| Crystal | Space group | Functional | Result |
|---|---|---|---|
| CaVP2O7 | P-1 | r²SCAN+U | S<sub>vib</sub> at 50 K 9 J/(mol K); S<sub>vib</sub> at 100 K 40 J/(mol K); S<sub>vib</sub> at 200 K 112 J/(mol K); S<sub>vib</sub> at 298 K 176 J/(mol K); S<sub>vib</sub> at 600 K 323 J/(mol K); S<sub>vib</sub> at 1000 K 450 J/(mol K) |
| Ti<sub>4</sub>ZnC<sub>2</sub>S | #187 | r2SCAN | energy above the hull (EAH) 40 meV/atom; energy of cohesion 5.81 eV per atom; DOS at E<sub>F</sub> 0.37 per eV per atom; unenhanced Sommerfeld coefficient γ 6.88 mJ/(mol K²); ρ 4.95 g/cc |